Computed values

Lu2GaAlO6 (space group P-6m2, #187) was studied in MACE-MPA-0+D3(BJ) (machine-learned potential), where its unit cell volume equals 115.5 Å³, its number of formula units Z equals 1 and its volume per atom equals 11.55 Å³.
Within DFT (r2SCAN), TiNi4 (space group I4/m) is found to have a unit cell volume (10 atoms) of 112.9 Å³.
Within HSE06+D3, Ba2Sr2Cu2MgScO5TeSeF (space group P4/nmm) is found to have a unit cell volume of 533.1 Å³ and a number of atoms in the cell of 32.
Within DFT (r2SCAN), HgZn4S3Se2 (space group Imm2, #44) is found to have a unit cell volume of 439.5 Å³, a number of atoms in the cell of 20 and a volume per atom of 21.98 Å³.
ordered Ta0.5Nb0.5S (space group P-31m, #162) was studied in PET-OMat-S (machine-learned potential), where its unit cell volume (12 atoms) equals 186.1 Å³.
Within DFT-PBEsol, CoNiSi4 (space group C2/m) is found to have a unit cell volume (24 atoms) of 303.4 Å³.
Within rMS-RPBEl, Cs2AuCdI (space group P4/nmm, #129) is found to have a unit cell volume (Z = 2) of 536.4 Å³.
Within r2SCAN+rVV10, Zn3BeS4 (space group I-42m, #121) is found to have a unit cell volume of 287.8 Å³, a number of atoms in the cell of 16 and a volume per atom of 17.99 Å³.